compound	symmetry	case	method	result
Ca1 In4 Pd1(010)	Cmcm, No. 63	-	r²SCAN	surface energy 0.81 J/m²
Mg1 O8 Te2 Zn1	P2, No. 3	-	PBEsol	bulk modulus 139 GPa
C16H12F3NO2	P-1, No. 2	-	r²SCAN+rVV10	hole mass (at 11° from b) 4.0 m_e; hole mass (at 23° from the normal to the bc plane) 8.5 m_e; hole mass (at 16° from [1−11]) 18 m_e
baddeleyite-type hafnium oxide	-	Al on the Hf site complexed with Mg on the Hf site	HSE06	metastable transition level above valence band (-2/-3) 1.72 eV; metastable transition level below conduction band (-2/-3) 3.97 eV